Computed values

Formula, Space group, Functional, Result
Cu9Ni2Li, P-3m1, SevenNet-l3i5 (machine-learned potential), volume of the unit cell (Z = 1) 139.1 Å³
Zr4C3N, Pm-3m, rev-vdW-DF2, unit cell volume 101.6 Å³; number of atoms in the cell 8; volume per atom 12.71 Å³